When glassy N13Ta61Zr26 is calculated with r2SCAN meta-GGA (remark: a learned potential made the glass; some cells are partly ordered; this method failed its lab check), the κ_tot at 100 K is 1.79 W m⁻¹ K⁻¹, the κ_tot at 150 K is 2.53 W m⁻¹ K⁻¹, the κ_tot at 200 K is 3.25 W m⁻¹ K⁻¹, the κ_tot at 250 K is 3.96 W m⁻¹ K⁻¹, the κ_tot at 400 K is 6.11 W m⁻¹ K⁻¹ and the κ_tot at 500 K is 7.58 W m⁻¹ K⁻¹.

When amorphous Ni52B40P8 is calculated with r2SCAN meta-GGA (remark: a learned potential made the glass; this method failed its lab check), the κ_tot at 100 K is 1.76 W m⁻¹ K⁻¹, the κ_tot at 150 K is 2.51 W m⁻¹ K⁻¹, the κ_tot at 200 K is 3.20 W m⁻¹ K⁻¹, the κ_tot at 250 K is 3.84 W m⁻¹ K⁻¹, the κ_tot at 400 K is 5.75 W m⁻¹ K⁻¹ and the κ_tot at 500 K is 7.03 W m⁻¹ K⁻¹.

We ran r2SCAN meta-GGA on melt-quenched amorphous W38Zr62 (remark: a learned potential made the glass; this method failed its lab check) and found that its κ_tot at 600 K is 11.1 W m⁻¹ K⁻¹.

When amorphous Ta52Mo38Ni10 is calculated with r2SCAN meta-GGA (remark: a learned potential made the glass; some cells are partly ordered; this method failed its lab check), the κ_tot at 600 K is 12.0 W m⁻¹ K⁻¹.

When glassy N28P5W67 is calculated with r2SCAN meta-GGA (remark: a learned potential made the glass; this method failed its lab check), the κ_tot at 100 K is 1.60 W m⁻¹ K⁻¹, the κ_tot at 150 K is 2.24 W m⁻¹ K⁻¹, the κ_tot at 200 K is 2.85 W m⁻¹ K⁻¹, the κ_tot at 250 K is 3.46 W m⁻¹ K⁻¹, the κ_tot at 400 K is 5.26 W m⁻¹ K⁻¹ and the κ_tot at 500 K is 6.47 W m⁻¹ K⁻¹.